DFT results

[band alignment (HSE06, as a correction to r2SCAN+rVV10)] zinc-blende GeSi in F-43m, (110) surface: HSE06 driving force for photocatalytic H₂ evolution at pH 7 = -0.01 eV, HSE06 driving force for water oxidation at pH 7 = -0.13 eV, lower of the HER and OER driving forces at pH 7 for the most stable facet (HSE06) = -0.13 eV